Calculated properties

Holes in the valence band of Al3O3N in Pnma was studied in r²SCAN+SOC, where its Seebeck coefficient at 900 K (doping 1e+18 per cm³) equals 772 μV/K, its Seebeck coefficient at 900 K (doping 1e+19 per cm³) equals 574 μV/K, its Seebeck coefficient at 900 K (doping 1e+20 per cm³) equals 376 μV/K and its Seebeck coefficient at 900 K (doping 1e+21 per cm³) equals 187 μV/K.
N-type conduction in In2GaAlTe4 in C2 was studied in r²SCAN+SOC (remark: The undoped crystal's own electrons and holes change the coefficient by 10 μV/K or more up to 10¹⁹ per cm³ at 600 K and up to 10¹⁹ at 900 K, and the second set's often at heavier doping and lower temperature too. Those values hang on the gap, and on giving electrons and holes the same relaxation time. r2SCAN usually makes a gap too narrow. HSE06 gives these bands a gap of 0.70 eV), where its Seebeck coefficient at 900 K (doping 1e+18 per cm³) equals -185 μV/K, its Seebeck coefficient at 900 K (doping 1e+19 per cm³) equals -273 μV/K, its Seebeck coefficient at 900 K (doping 1e+20 per cm³) equals -302 μV/K and its Seebeck coefficient at 900 K (doping 1e+21 per cm³) equals -115 μV/K.